r2SCAN+rVV10 with HSE06 band edges gives Se_i in K2AgAs3Se6 in P21/c (growth conditions giving the lowest defect formation energy) (remark: further charges may be stable) a midgap formation energy of 1.02 eV.
r2SCAN+rVV10 with HSE06 band edges predicts that Sn vacancy in Cd2Sn2AsP3 in C2 (in the growth that favours it most) has a midgap formation energy of 1.63 eV.